Calculated properties

- Cs3NiO2(O2) (P-1): r2SCAN+U unit cell volume (Z = 2) 361.1 Å³, volume per atom 22.57 Å³
- CuPt-ordered GaInAs2: MACE-MPA-0 (machine-learned potential) unit cell volume (hexagonal axes) 321.9 Å³, number of atoms in the cell 12, volume per atom 26.83 Å³
- tetragonal CdCe2N2Se2 (P42/nmc, No. 137): HSE06 unit cell volume 288.5 Å³, number of formula units Z 2, volume per atom 20.61 Å³
- orthorhombic Ba3O8 (Fmmm, No. 69): r²SCAN unit cell volume (Z = 4) 736.1 Å³
- RbBeBr3 (C2/m): r2SCAN+rVV10 unit cell volume 589.2 Å³, number of formula units Z 4
- orthorhombic Ga2Cr2In2O9 (Pbam, No. 55): PBE+U unit cell volume 381.0 Å³, number of atoms in the cell 30, volume per atom 12.70 Å³
- orthorhombic InScSe3 (Cmc21, No. 36): r²SCAN unit cell volume (20 atoms) 531.8 Å³, volume per atom 26.59 Å³
- triclinic B4N2AsP (P1, No. 1): r2SCAN+D3(BJ) unit cell volume 80.76 Å³, number of atoms in the cell 8
- orthorhombic Tl2IrSbO8 (Cmmm, No. 65): r²SCAN unit cell volume 312.9 Å³, number of formula units Z 2
- triclinic C16H48Ge4Ga2P2 (P-1, No. 2): HSE06+D3 unit cell volume 724.6 Å³, number of atoms in the cell 72
- RbKLiAs (P21/m): rev-vdW-DF2 unit cell volume 256.0 Å³, number of atoms in the cell 8
- tetragonal AlAg5Mg4 (P4/mmm, No. 123): r²SCAN unit cell volume (10 atoms) 176.0 Å³
- Mn18Be8AlSi27 (P4mm): r²SCAN unit cell volume 574.6 Å³, number of atoms in the cell 54, volume per atom 10.64 Å³
- tetragonal Ca2SiTe4 (I-42m, No. 121): PET-MAD-S 1.6 (machine-learned potential) unit cell volume 584.7 Å³, number of formula units Z 2
- Sc5Si3 (P63/mcm): revPBE unit cell volume (Z = 2) 320.6 Å³, volume per atom 20.04 Å³
- dreyerite (bismuth vanadate): HSE06 unit cell volume (Z = 4) 342.6 Å³
- monoclinic MoY2O6 (C2/c, No. 15): r2SCAN+U unit cell volume (72 atoms) 917.3 Å³
- trigonal MoHf2SiC4 (P3m1, No. 156): HSE06 unit cell volume (8 atoms) 108.6 Å³
- tetragonal Hg4CdS5 (I-4, No. 82): PET-OMAD-S (machine-learned potential) unit cell volume (20 atoms) 504.0 Å³
- RuNi2Si6 (Immm): PBEsol unit cell volume (Z = 2) 245.0 Å³
- orthorhombic MoWSe6 (Cmmm, No. 65): PET-OMAD-S (machine-learned potential) unit cell volume 1507 Å³, number of atoms in the cell 48
- hexagonal Pd5Sr (P6/mmm, No. 191): LDA unit cell volume (6 atoms) 105.5 Å³
- hexagonal GaZnIr (P-62m, No. 189): PBEsol unit cell volume 129.3 Å³, number of formula units Z 3, volume per atom 14.37 Å³
- VPtGa (F-43m): SCAN unit cell volume 195.2 Å³, number of formula units Z 4